DFT results

melt-quenched amorphous Ge0.1Si0.05S0.85 by r2SCAN+rVV10 (remark: a learned potential made the glass; this method failed its lab check; its conductivities tend to be low) → AF thermal conductivity at 100 K 0.138 W/(m·K), AF thermal conductivity at 150 K 0.151 W/(m·K), AF thermal conductivity at 200 K 0.157 W/(m·K), AF thermal conductivity at 250 K 0.161 W/(m·K), AF thermal conductivity at 400 K 0.165 W/(m·K), AF thermal conductivity at 500 K 0.166 W/(m·K)
amorphous Ge20Se42Te38 by r2SCAN+rVV10 (remark: a learned potential made the glass; this method failed its lab check; its conductivities tend to be low) → AF thermal conductivity at 600 K 0.127 W/(m·K)
amorphous Si29As27Ge9Se35 by r2SCAN+rVV10 (remark: a learned potential made the glass; this method failed its lab check; its conductivities tend to be low) → AF thermal conductivity at 100 K 0.157 W/(m·K), AF thermal conductivity at 150 K 0.171 W/(m·K), AF thermal conductivity at 200 K 0.178 W/(m·K), AF thermal conductivity at 250 K 0.181 W/(m·K), AF thermal conductivity at 400 K 0.186 W/(m·K), AF thermal conductivity at 500 K 0.188 W/(m·K)
melt-quenched amorphous In0.38Sn0.34W0.18Si0.1O1.99 by r2SCAN+rVV10 (remark: a learned potential made the glass; this method failed its lab check; its conductivities tend to be low) → AF thermal conductivity at 600 K 0.719 W/(m·K)
melt-quenched amorphous LaHfAlOxNy (La:Hf:Al = 54:24:22, O:N = 52:48) by r2SCAN+rVV10 (remark: a learned potential made the glass; this method failed its lab check; its conductivities tend to be low) → AF thermal conductivity at 600 K 0.821 W/(m·K)
melt-quenched amorphous Si0.52Al0.28B0.2O1.76 by r2SCAN+rVV10 (remark: a learned potential made the glass; this method failed its lab check; its conductivities tend to be low) → AF thermal conductivity at 100 K 0.424 W/(m·K), AF thermal conductivity at 150 K 0.593 W/(m·K), AF thermal conductivity at 200 K 0.715 W/(m·K), AF thermal conductivity at 250 K 0.804 W/(m·K), AF thermal conductivity at 400 K 0.964 W/(m·K), AF thermal conductivity at 500 K 1.02 W/(m·K)
melt-quenched amorphous As0.14Sb0.22Se0.64 by r2SCAN+rVV10 (remark: a learned potential made the glass; this method failed its lab check; its conductivities tend to be low) → AF thermal conductivity at 100 K 0.142 W/(m·K), AF thermal conductivity at 150 K 0.150 W/(m·K), AF thermal conductivity at 200 K 0.153 W/(m·K), AF thermal conductivity at 250 K 0.155 W/(m·K), AF thermal conductivity at 400 K 0.157 W/(m·K), AF thermal conductivity at 500 K 0.157 W/(m·K)
melt-quenched amorphous In0.57Zn0.29Al0.14O1.355 by r2SCAN+rVV10 (remark: a learned potential made the glass; this method failed its lab check; its conductivities tend to be low) → AF thermal conductivity at 600 K 0.882 W/(m·K)
amorphous Hf58La23Si14Al5 oxynitride with 50% N by r2SCAN+rVV10 (remark: a learned potential made the glass; this method failed its lab check; its conductivities tend to be low) → AF thermal conductivity at 600 K 0.823 W/(m·K)
melt-quenched amorphous Ga0.05As0.3Sb0.15Se0.5 by r2SCAN+rVV10 (remark: a learned potential made the glass; this method failed its lab check; its conductivities tend to be low) → AF thermal conductivity at 600 K 0.153 W/(m·K)
melt-quenched amorphous Y0.37Hf0.33Zr0.3O1.815 by r2SCAN+rVV10 (remark: a learned potential made the glass; this method failed its lab check; its conductivities tend to be low) → AF thermal conductivity at 100 K 0.445 W/(m·K), AF thermal conductivity at 150 K 0.622 W/(m·K), AF thermal conductivity at 200 K 0.748 W/(m·K), AF thermal conductivity at 250 K 0.835 W/(m·K), AF thermal conductivity at 400 K 0.970 W/(m·K), AF thermal conductivity at 500 K 1.01 W/(m·K)
melt-quenched amorphous SiMgOxNy (Si:Mg = 86:14, O:N = 80:20) by r2SCAN+rVV10 (remark: a learned potential made the glass; this method failed its lab check; its conductivities tend to be low) → AF thermal conductivity at 100 K 0.460 W/(m·K), AF thermal conductivity at 150 K 0.678 W/(m·K), AF thermal conductivity at 200 K 0.833 W/(m·K), AF thermal conductivity at 250 K 0.945 W/(m·K), AF thermal conductivity at 400 K 1.14 W/(m·K), AF thermal conductivity at 500 K 1.21 W/(m·K)
melt-quenched amorphous As0.09Sb0.19Te0.65Se0.07 by r2SCAN+rVV10 (remark: a learned potential made the glass; this method failed its lab check; its conductivities tend to be low) → AF thermal conductivity at 600 K 0.149 W/(m·K)
melt-quenched amorphous Al0.87La0.13O1.5 by r2SCAN+rVV10 (remark: a learned potential made the glass; this method failed its lab check; its conductivities tend to be low) → AF thermal conductivity at 100 K 0.467 W/(m·K), AF thermal conductivity at 150 K 0.732 W/(m·K), AF thermal conductivity at 200 K 0.935 W/(m·K), AF thermal conductivity at 250 K 1.09 W/(m·K), AF thermal conductivity at 400 K 1.34 W/(m·K), AF thermal conductivity at 500 K 1.42 W/(m·K)
amorphous As23In7S70 by r2SCAN+rVV10 (remark: a learned potential made the glass; this method failed its lab check; its conductivities tend to be low) → AF thermal conductivity at 600 K 0.182 W/(m·K)
melt-quenched amorphous HfAlOxNy (Hf:Al = 92:8, O:N = 73:27) by r2SCAN+rVV10 (remark: a learned potential made the glass; this method failed its lab check; its conductivities tend to be low) → AF thermal conductivity at 600 K 0.967 W/(m·K)
melt-quenched amorphous Al0.54Hf0.32Zr0.14O1.73 by r2SCAN+rVV10 (remark: a learned potential made the glass; this method failed its lab check; its conductivities tend to be low) → AF thermal conductivity at 600 K 1.18 W/(m·K)
amorphous Al36Ge30Zr19La15 oxide by r2SCAN+rVV10 (remark: a learned potential made the glass; this method failed its lab check; its conductivities tend to be low) → AF thermal conductivity at 100 K 0.415 W/(m·K), AF thermal conductivity at 150 K 0.582 W/(m·K), AF thermal conductivity at 200 K 0.701 W/(m·K), AF thermal conductivity at 250 K 0.787 W/(m·K), AF thermal conductivity at 400 K 0.929 W/(m·K), AF thermal conductivity at 500 K 0.974 W/(m·K)
melt-quenched amorphous As0.5Sb0.17Te0.33 by r2SCAN+rVV10 (remark: a learned potential made the glass; this method failed its lab check; its conductivities tend to be low) → AF thermal conductivity at 600 K 0.150 W/(m·K)
amorphous Sn65In29W6 oxide by r2SCAN+rVV10 (remark: a learned potential made the glass; this method failed its lab check; its conductivities tend to be low) → AF thermal conductivity at 600 K 0.894 W/(m·K)
melt-quenched amorphous Ge0.74Bi0.2Al0.06O1.87 by r2SCAN+rVV10 (remark: a learned potential made the glass; this method failed its lab check; its conductivities tend to be low) → AF thermal conductivity at 100 K 0.301 W/(m·K), AF thermal conductivity at 150 K 0.381 W/(m·K), AF thermal conductivity at 200 K 0.432 W/(m·K), AF thermal conductivity at 250 K 0.467 W/(m·K), AF thermal conductivity at 400 K 0.527 W/(m·K), AF thermal conductivity at 500 K 0.548 W/(m·K)
melt-quenched amorphous Ge0.09Te0.71S0.2 by r2SCAN+rVV10 (remark: a learned potential made the glass; the alloy has partly unmixed; this method failed its lab check; its conductivities tend to be low) → AF thermal conductivity at 600 K 0.141 W/(m·K)
melt-quenched amorphous Si–C (44 at.% Si and 56 at.% C, 2.352 g/cc) by r2SCAN+rVV10 (remark: a learned potential made the glass; this method failed its lab check; its conductivities tend to be low) → AF thermal conductivity at 100 K 0.443 W/(m·K), AF thermal conductivity at 150 K 0.698 W/(m·K), AF thermal conductivity at 200 K 0.877 W/(m·K), AF thermal conductivity at 250 K 0.999 W/(m·K), AF thermal conductivity at 400 K 1.18 W/(m·K), AF thermal conductivity at 500 K 1.24 W/(m·K)
melt-quenched amorphous Zn0.42Sn0.37In0.21O1.48 by r2SCAN+rVV10 (remark: a learned potential made the glass; this method failed its lab check; its conductivities tend to be low) → AF thermal conductivity at 600 K 0.902 W/(m·K)